DFT results

Compound; Space group; Theory; Volume in the random-phase approximation [Å3/atom]
half-Heusler TiCoSb; F-43m; the RPA on the volume (on PBEsol's orbitals); 16.88
hexagonal Rb6Po2S; P-62m, #189; the RPA on the volume (on PBEsol's orbitals); 42.74
trigonal Na2ThF6; P321, #150; the RPA on the volume (on PBEsol's orbitals); 13.16
Cu4TiS4; I-42m; the RPA on the volume (on PBEsol's orbitals); 17.40